SrTeF6(100) surface in #12, film 8.9 angstroms in thickness by HISS+SOC (remark: doubtful: it includes the strain energy of another functional's geometry) => surface formation energy 0.0 J/m^2
orthorhombic La2TiO5, titanium-on-lanthanum antisite defect (TiLa), 4c site (0.1, 0.25, 0.22) by r2SCAN with HSE06 band edges => ε(+/0) − E_v 3.72 eV, E_c − ε(+/0) 1.41 eV, ε(0/-) − E_v 4.52 eV, E_c − ε(0/-) 0.60 eV
pyrochlore La2Hf2O7 in Fd-3m by BLYP => a-axis length 10.942 angstrom [measured: a = 10.755 Å (pyrochlore, powder, calcined at 1400 °C, synchrotron XRD)]
Hf2ZrMoSi2 in #42 by DFT-r2SCAN => D(E) averaged from about 0.2 eV below to about 0.2 eV above E_F 0.628 states/eV per atom, ħω_p (directional average) 3.605 eV, product of resistivity and electron mean free path, averaged over directions 15.05 10⁻¹⁶ Ω m²
Zn2I3Br in #25 by r2SCAN+rVV10 shifted to the HSE06 gap => refractive index in the long-wavelength limit 2.06, electronic part of the relative permittivity (ε_el) 4.26, 589 nm refractive index 2.14, long-wavelength birefringence 0.046, birefringence at 589 nm 0.056, constringence 20
ZnAg in #164 by DFT-r2SCAN => 300 K lattice-scattering resistivity in the basal plane 6.766 μΩ-cm, phonon-limited electrical resistivity ρ_c at 300 K 4.611 μΩ-cm, dimensionless electron–phonon coupling λ_el-ph 0.358, electronic mean free path at T = 300 K 17.97 nm [measured: ZnAg (phase not stated): resistivity 6.2 μΩ cm (298 K)]
MgPd7Te2 in I4/mmm by DFT-r2SCAN => real part of the dielectric function at 633 nm -9.4, imaginary relative permittivity (2nk) at 633 nm 25
Hf2FeCo in Fm-3m by DFT-r2SCAN => real part of the dielectric function at 633 nm 12, imaginary relative permittivity (2nk) at 633 nm 17
epsilon-iron monosilicide, under an applied pressure of 4 GPa by DFT (LDA) => mean atomic volume 10 Å^3/atom
CaY2S4 in #62, substitutional zirconium on the yttrium site (ZrY), Wyckoff position 4c at (0.35, 0.25, 0.3), growth conditions giving the defect its lowest formation energy by r2SCAN with HSE06 band edges (remark: further charges may be stable) => formation energy in the +1 charge state with the Fermi level at the valence band maximum -1.69 eV, formation energy in the 0 charge state with the Fermi level at the valence band maximum 0.41 eV
CsNa2P in #59 by r2SCAN+rVV10 => electron band mass 0.19 m_e
Y3Al3Si2 in #63 by DFT-r2SCAN => mean Bader charge on yttrium atoms 1.53 e, mean Bader charge on silicon atoms -2.58 e